Calculated properties

| Compound | Symmetry | System | Method | Remark | Result |
|---|---|---|---|---|---|
| C13H13ClN2O | P-1 | - | r2SCAN+rVV10 | - | convex hull distance ΔE_hull 134 meV per atom; cohesive energy 5.02 eV/atom; calculated density 1.46 g/cc |
| Ag5O32V12 | Cm | - | r²SCAN | - | calculated density 4.47 g/cc; energy relative to competing phases 1 meV per atom; cohesive energy 5.48 eV/atom; DOS(EF) 0.06 per eV per atom |
| Ca3ZnCoO6 | C2/c | - | r2SCAN+U | - | formation enthalpy -2.42 eV/atom |
| LaMg(111) on a WS2(0001) substrate | - | - | r2SCAN+rVV10 | - | shortest nearest-neighbour distance across the interface 2.65 Å; interfacial dipole -0.86 eV |
| Li2MnO6Po | Pnn2 | - | r²SCAN | - | average atomic basin volume of lithium from Bader analysis 3.0 Å^3; average atomic basin volume of manganese from Bader analysis 6.7 Å^3; average atomic basin volume of polonium from Bader analysis 12.0 Å^3; average atomic basin volume of oxygen from Bader analysis 13.5 Å^3 |
| Ga7AlP8 | F-43m | P vacancy, site 16e at 0.88 0.88 0.88 | DD-RSH-CAM | further charges may be stable | transition level (3+/+) above Ev 0.22 eV; transition level (3+/+) below Ec 2.11 eV; donor level (+/0) above Ev 1.33 eV; donor level (+/0) below Ec 1.00 eV; acceptor level (0/−) above Ev 1.38 eV; acceptor level (0/−) below Ec 0.96 eV |
| CdGa2SnP4 | I-4 | - | HSE06 | - | calculated band gap 1.52 eV |
| CsI2K2ORb | I4mm | - | r2SCAN+rVV10 | - | average partial charge on cesium by Bader partitioning 0.76 e; average partial charge on rubidium by Bader partitioning 0.80 e; average partial charge on potassium by Bader partitioning 0.79 e; average partial charge on oxygen by Bader partitioning -1.50 e; average partial charge on iodine by Bader partitioning -0.82 e |